AuPS4 [P42/mcm]; DFT-r2SCAN; unit cell volume (Z = 2) 389.0 Å³; volume per atom 32.42 Å³
CaAg2 [P6/mmm]; DFT-r2SCAN; unit cell volume 69.96 Å³; number of atoms in the cell 3
FeSi2 [P4/mmm]; DFT-r2SCAN; unit cell volume (Z = 1) 36.75 Å³
TlInCl6 [C2]; HSE06+D3; unit cell volume (16 atoms) 456.8 Å³
murdochite-type Mg6MnO8; r2SCAN+U+rVV10; unit cell volume 581.4 Å³; number of formula units Z 4
AgI [Cmme]; rVV10; unit cell volume 278.9 Å³; number of atoms in the cell 8; volume per atom 34.87 Å³
rock-salt ZrN [Fm-3m]; revPBE; unit cell volume (Z = 4) 98.16 Å³
ω-Mo; SCAN+rVV10; unit cell volume (3 atoms) 47.48 Å³
Pb3S2Se [Immm]; PET-OMAD-S (machine-learned potential); unit cell volume (Z = 2) 319.5 Å³
InB2N3 [Cmc21]; PET-MAD-S 1.6 (machine-learned potential); unit cell volume 195.9 Å³; number of atoms in the cell 24
GeSb2Se4 [I-4m2]; DFT-PBE; unit cell volume 372.7 Å³; number of formula units Z 2; volume per atom 26.62 Å³
Hf2BiAs [P63/mmc]; DFT-r2SCAN; unit cell volume 179.2 Å³; number of atoms in the cell 8
Ag3InCl6 [P-31c]; r2SCAN+rVV10; unit cell volume (Z = 2) 470.6 Å³; volume per atom 23.53 Å³
MgPdTeO6 [P312]; DFT-r2SCAN; unit cell volume 101.1 Å³; number of formula units Z 1
ordered Mg0.5Hg0.5Ge0.5Si0.5As0.5P1.5 [P1]; r2SCAN+rVV10; unit cell volume 176.0 Å³; number of atoms in the cell 8
Li2BiSbO6 [R3]; vdW-DF-cx; unit cell volume (hexagonal axes, 30 atoms) 367.8 Å³
perovskite-type LuRh3B; DFT-r2SCAN; unit cell volume (5 atoms) 71.06 Å³
ZrHf3Al2C2 [P3m1]; vdW-DF2; unit cell volume 140.8 Å³; number of formula units Z 1
Ba3MgCd5As6 [P31m]; HSE06+D3; unit cell volume (Z = 1) 389.5 Å³
TaNb2Mo7W [Cm]; DFT-r2SCAN; unit cell volume 356.9 Å³; number of atoms in the cell 22; volume per atom 16.22 Å³
CuCr2F7 [C2/c]; PBE+U; unit cell volume (Z = 4) 563.2 Å³; volume per atom 14.08 Å³
HfSnSe4 [P-3m1]; r2SCAN+D3(BJ); unit cell volume (6 atoms) 154.4 Å³; volume per atom 25.73 Å³
Li7Cu5Ta4O16 [P2]; DFT-r2SCAN; unit cell volume 343.0 Å³; number of atoms in the cell 32; volume per atom 10.72 Å³
HfTi3P5 [Cm]; DFT-PBEsol; unit cell volume 302.4 Å³; number of atoms in the cell 18